Simulation summary

F$_{2}$Sr$_{2}$Te$_{2}$Zn [No. 115] by r2SCAN → shortest Sr–F bond length 2.51 angstrom, shortest Zn–Te bond length 2.66 angstrom
NdMoO4Cl [Pbam] by r2SCAN → shortest Mo–O bond length 1.74 angstrom, shortest Nd–O bond length 2.40 angstrom, shortest Nd–Cl bond length 2.79 angstrom
KCuRhF6 [Imma] by r²SCAN+U → shortest Cu–F bond length 1.86 angstrom, shortest Rh–F bond length 1.98 angstrom, shortest K–F bond length 2.79 angstrom
Cl$_{6}$KLiTc [No. 163] by r²SCAN+rVV10 → shortest Tc–Cl bond length 2.36 angstrom, shortest Li–Cl bond length 2.53 angstrom, shortest K–Cl bond length 3.07 angstrom
Bi$_{3}$S$_{3}$Se [No. 11] by r²SCAN+rVV10 → shortest Bi–S bond length 2.66 angstrom, shortest Bi–Se bond length 3.02 angstrom
Au$_{2}$CNV$_{4}$ [No. 164] by r2SCAN → shortest V–N bond length 1.99 angstrom, shortest V–C bond length 2.00 angstrom, shortest V–Au bond length 2.81 angstrom
Ca8Ag2Ga [C2/m] by r2SCAN → shortest Ca–Ag bond length 3.03 angstrom, shortest Ca–Ga bond length 3.18 angstrom
Ba2AgAl3 [Cm] by r2SCAN → shortest Ag–Al bond length 2.63 angstrom, Al–Al nearest-neighbor distance 2.67 angstrom, shortest Ba–Ag bond length 3.48 angstrom, shortest Ba–Al bond length 3.54 angstrom
Cs$_{3}$O$_{8}$P$_{2}$Tm [No. 164] by r2SCAN → shortest P–O bond length 1.53 angstrom, shortest Tm–O bond length 2.22 angstrom, shortest Cs–O bond length 2.96 angstrom
InNiRhSc [No. 216] by r2SCAN → shortest Ni–In bond length 2.74 angstrom, shortest Sc–Ni bond length 2.74 angstrom, shortest Sc–Rh bond length 2.74 angstrom
K2BiInS4 [P2/m] by r²SCAN+rVV10 → shortest In–S bond length 2.68 angstrom, shortest Bi–S bond length 2.81 angstrom, shortest K–S bond length 3.10 angstrom
Ca2LuWO6 [C2/m] by r²SCAN+U → shortest W–O bond length 1.93 angstrom, shortest Lu–O bond length 2.16 angstrom, shortest Ca–O bond length 2.37 angstrom